Computed values

Ba2As (space group I4/mmm), (100) surface, 4.9 Å film / DFT-PBEsol / density of states within about 0.2 eV of the Fermi level: 1.565 states/eV per atom